Simulation summary

crystal, symmetry, method, computed difference between the minimum direct gap and the fundamental gap with the TASK functional [eV]
Hf3 O2 S4, No. 12, TASK, 0.00